Computed values

| compound | space group | functional | remark | magnetic moment per atom [μ_B/atom] |
|---|---|---|---|---|
| Al1 Cu3 Nb2 | P6₃/mmc | r²SCAN | - | 0.29 |
| Ag2CoScF7 | Imma | r2SCAN+U | - | 0.00 |
| Ce4 O13 Sr4 | Pm | r2SCANh | - | 0.00 |
| ordered RbVBr₂.₅Cl₀.₅ | Amm2 | GGA-PBEsol | not the ground state | 0.60 |
| Al6 Cr1 Hf1 | P4/mmm | r²SCAN | - | 0.41 |
| I1 Nd1 O1 | P4/nmm | rev-vdW-DF2 | - | 1.00 |
| Eu4 O1 Sb2 | I4/mmm | r²SCAN | - | 4.00 |
| Co2 Fe2 Mn1 | Fmmm | r²SCAN | - | 2.57 |